[SevenNet-0 (machine-learned potential)] trigonal Ta6CN2 (space group P-31m, no. 162): cell volume (9 atoms) = 123.7 Å³
[PET-OMat (a learned potential that was trained on PBE), at its own relaxed structure and not DFT's] monoclinic OsGe2 (space group C2/m, no. 12): cell volume (12 atoms) = 192.1 Å³, volume per atom = 16.01 Å³
[HSE] triclinic Mg2Ga3S6 (space group P1, no. 1): cell volume = 517.2 Å³, number of atoms in the cell = 22
[r²SCAN+U] monoclinic CsNaMnAs2O6 (space group P21, no. 4): cell volume (Z = 2) = 405.5 Å³, volume per atom = 18.43 Å³